Calculated properties

YZr2Al6 (P6/mmm) was studied in r²SCAN, where its modulus of elasticity in shear equals 76.4 GPa, its E-modulus equals 183 GPa, its Poisson ratio equals 0.20, its density ρ equals 4.25 g/cm³, its modulus of hydrostatic compression equals 100 GPa and its universal anisotropy index A^U equals 0.26. BaAgBiS3 (P21/m) was studied in r²SCAN+rVV10, where its modulus of elasticity in shear equals 24.6 GPa, its E-modulus equals 63.1 GPa, its Poisson ratio equals 0.28, its density ρ equals 5.89 g/cm³, its modulus of hydrostatic compression equals 46.4 GPa and its universal anisotropy index A^U equals 1.0.